formula	space group	theory	remark	result
amorphous Ge27Te23Se50	-	r²SCAN+rVV10	a learned potential made the glass	density 4.54 g/cm^3
V2Te2O9	Fdd2	r2SCAN	-	density 4.80 g/cm^3; energy above the convex hull of competing phases -2 meV atom⁻¹; cohesive energy E_c 4.86 eV atom⁻¹